## FeYPoO₆ [P3̄1c]
r²SCAN+U results
cell volume (18 atoms): 236.5 Å³
volume per atom: 13.14 Å³

## Zr3S2Se3Te [Cm]
rev-vdW-DF2 results
cell volume (18 atoms): 456.4 Å³
volume per atom: 25.35 Å³

## GeGa₂Te₄ [I4̄m2]
PET-MAD-S 1.6 (machine-learned potential) results
cell volume: 389.4 Å³
number of formula units Z: 2
volume per atom: 27.81 Å³

## Ag2In4AsPTe4 [C222]
PET-OMAD-S (machine-learned potential) results
cell volume (24 atoms): 740.7 Å³
volume per atom: 30.86 Å³